Li2NiCuO4 in P2/m by DFT (LDA) => density of states within about 0.4 eV of the Fermi level 0.217 states/eV per atom
Ge6 Mo1 Ti2 in C222, No. 21, substitutional tantalum on the titanium site, 1 in every 8 substituted by r2SCAN+SOC => density of states within about 0.4 eV of the Fermi level 0.340 states/eV per atom
Al2 B6 Cr6 Ga1 in C2/m, No. 12, +1% (100) biaxial strain by DFT-PBEsol => density of states within about 0.4 eV of the Fermi level 0.601 states/eV per atom, energy relative to the unstrained cell 2.724 meV/atom, mean in-plane stress, positive in tension 5.226 GPa
Y9In3N2 in P-3m1, Pb substituting for In (site 2 of 2), 1 in 6 by rev-vdW-DF2 => density of states within about 0.4 eV of the Fermi level 0.726 states/eV per atom
Sr2Cu3InSn4 in P-4m2, Zn substituting for Cu (5-fold site), 1 in 12 by hybrid DFT (HSE06) => density of states within about 0.4 eV of the Fermi level 0.257 states/eV per atom
Pt3 Se5 Te3 V1 in P3m1, No. 156 by DFT (LDA) => density of states within about 0.4 eV of the Fermi level 0.409 states/eV per atom, spin polarisation near the Fermi level 47.48 %, largest spin moment on one atom 1.527 μB
Ge1 Ta1 Y1 in I4/mmm, No. 139 by HISS => density of states within about 0.4 eV of the Fermi level 0.617 states/eV per atom
Ga7 Pd1 Y2 in P-4m2, No. 115, substitutional cadmium on the gallium site (site 2 of 5), 1 in every 28 substituted by rev-vdW-DF2 => density of states within about 0.4 eV of the Fermi level 0.309 states/eV per atom